Calculated properties

At the r²SCAN level, B₆Cr₂Ta (P6/mmm, No. 191) shows a net spin moment of 0.00 Bohr magnetons per atom.

At the r²SCAN level, TlBi2O4Cl (P4/mmm) shows a formation energy relative to the convex hull of 0.0 meV/atom, a cohesive energy of the solid of 3.61 eV atom⁻¹, a theoretical density of 8.91 g/cm3 and a formation energy E_f calculated with spin–orbit coupling (SOC) of -1.075 eV atom⁻¹.

At the r²SCAN level, IrSi (P2₁/c, No. 14) shows a shortest bond length from Ir to its first coordination sphere of 2.395 Å and a longest Ir bond length in the first coordination shell of 2.689 Å.

At the r²SCAN level, Al₄CuRhY₂ (Amm2, No. 38) shows a real part of the dielectric function at 633 nm of -1.0 and an ε2 at 633 nm of 19.

At the HSE06 level, Ba2ZnHfSe5 (Cmc21) shows a calculated minimum vertical gap between the valence and conduction bands of 1.55 eV, a calculated band gap in the presence of spin-orbit coupling of 1.33 eV and a calculated minimum direct band gap with spin-orbit coupling of 1.43 eV.

According to r²SCAN, BaAu4Si2 (Cmmm) has a position of the reflectivity dip of 700 nm and a minimum reflectance of the dip of 49 %.

According to GW (G₀W₀@r2SCAN), AlF₄H₂InO₂ (Imma, No. 74) has a calculated VBM–CBM gap of 8.40 eV.

According to r²SCAN, the 121Sb Mössbauer spectrum of La2PdPt3Sb4 (P-4m2) has an average Mössbauer isomer shift (IS) referenced to InSb of 0.86 mm/s.

According to r2SCAN + SOC, C₈H₁₆Au₂N₈Zn (C2/m, No. 12) has a number density of carriers of each sign without doping at 900 K of 1e+15 cm^-3.

At the PBE0 level, Sc at the Hf position complexed with Ti at the Hf position (Sc_Hf–Ti_Hf) in HfO₄Zr (Pc, No. 7) (an ordered alloy) (remark: the host may rearrange around Sc_Hf–Ti_Hf(+1)) shows a donor level (+1/0) above Ev of 0.87 eV.

According to r2SCAN+rVV10, a-La₃₅.₂Al₄.₈O₆₀ (remark: a learned potential made the glass) has a mean Born charge of Al of 2.58 e, a mean Born charge of La of 4.03 e and a mean Born charge of O of -2.57 e.

At the r²SCAN level, Nb4BC2 (Cmcm) shows a 400–700 nm absorption cross section per volume of a sphere in water in the small-particle limit of 13 μm²/μm³ and a 700–1350 nm absorption cross section per volume of a sphere in water in the small-particle limit of 3.8 μm²/μm³.

According to GGA-PBEsol, Cd2SnGeP4 (P1) has a ΔHf of -0.04 eV atom⁻¹.

At the r2SCAN + SOC level, Na2ZrSe3 (C2/m) shows a number density of carriers of each sign without doping at 900 K of 1.1e+16 cm^-3.

At the r²SCAN level, Mo₄NbTa (Cmmm, No. 65) shows an unscreened free-carrier plasma energy ħω_p of 6.97 eV, a minimum Drude plasma frequency over polarization directions of 6.55 eV, an energy of the lowest plasmon mode of 11.00 eV, a −Re(ε)/Im(ε) at a wavelength of 633 nm of 0.01, a solar absorptance αs (opaque) of 35 % and a daylight transmittance of a 10 nm film of 17 %.

According to r²SCAN, Pd4In3Sn3 (Pm) has a ΔHf of -0.42 eV atom⁻¹.

According to r2SCAN+rVV10, RuSeTh₂ (R3̄m, No. 166) has a N(EF) of 0.27 per eV per atom.

At the r²SCAN level, Al₂CuMnRh₂Ti₂ (P4̄m2, No. 115) shows a reflectance at 450 nm of 54 %, a reflectance at 550 nm of 55 %, a reflectance at 633 nm of 54 % and a reflectance at 650 nm of 53 %.

At the r²SCAN level, Pd₄Se (P4̄2₁c, No. 114) shows a ΔHf of -0.17 eV atom⁻¹.

At the PET-MAD-S 1.6 (machine-learned potential) level, the (112̄0) Mg₃Rh₄Ti surface (R3̄m, No. 166) (8.7 Å film) shows a surface formation energy of 1.98 J m-2.

At the r2SCAN+rVV10 level, P63/mmc WS2(0001) on P-4m2 InGaP2(112) [zincblende (110)] shows a work of separation (WoS) of 0.26 J m-2, a minimum distance across the interface d_min of 3.35 Å and an interface dipole barrier of -0.03 eV.

According to r2SCAN+U, CaF₅Ni (P2₁/c, No. 14) has a formation energy relative to the convex hull of 0.0 meV/atom and a theoretical density of 3.45 g/cm3.

At the r²SCAN level, Ag₄InMg (C2/m, No. 12) shows a ΔHf of -0.11 eV atom⁻¹.

According to r²SCAN, rock-salt CaS (Fm-3m) has a dE_g/dT at 300 K of -0.23 meV/K, a zero-point renormalisation (ZPR) of Eg of -133 meV, a band gap renormalization at 300 K of -163 meV, an Eg(300 K) − Eg(0 K) of -30 meV and an average electronic dielectric constant of 4.60.

According to r2SCAN+rVV10, the (010) InMgTe₃Y surface (Cmcm, No. 63) (In-terminated, with 2 Te beneath, from the bulk band edges) has a surface EA of 3.26 eV.

At the r²SCAN level, Bi₁₂O₂₀Sn (I23, No. 197) shows a theoretical density of 9.06 g/cm3 and a cohesive energy of the solid of 3.98 eV atom⁻¹.

According to GGA-PBEsol, CuMgPd₂ (P4/mmm, No. 123) has a resistivity ρ at 300 K of 4.2 micro-ohm cm.

According to r2SCAN+rVV10, LaBiSe3 (P21/m) has an average Bader volume of La of 22.0 Å³, an average Bader volume of Bi of 24.2 Å³ and an average Bader volume of Se of 32.9 Å³.

According to GGA-PBEsol, GeSe₃Sn₂ (P3m1, No. 156) (remark: without LO-TO splitting) has a highest phonon wavenumber at q = 0 (without LO–TO splitting) of 171 cm⁻¹.

According to r²SCAN, La2Pd3GaAs4 (P-4m2) has a cell volume per atom of 20.2 A^3/atom.

According to RPA+ on r2SCAN's orbitals, migration of the N interstitial in zinc-blende InP (charge state +1, unpaired electrons: 2) (remark: If the spin changes on the way, to 0 unpaired electrons, the barrier in r2SCAN could be as low as 1.08 eV; If the spin changes on the way, to 0 unpaired electrons, the barrier in HSE06 could be as low as 1.18 eV; r2SCAN's gap at that k-point is only 0.33 eV in one structure, and the RPA is unsure at small gaps) has a migration energy for three-dimensional diffusion of 1.64 eV.

According to r2SCAN+rVV10, At₂GeLa₂ (P3̄m1, No. 164) has a formation energy relative to the convex hull of 0.0 meV/atom, a theoretical density of 6.56 g/cm3 and a formation energy E_f calculated with spin–orbit coupling (SOC) of -1.261 eV atom⁻¹.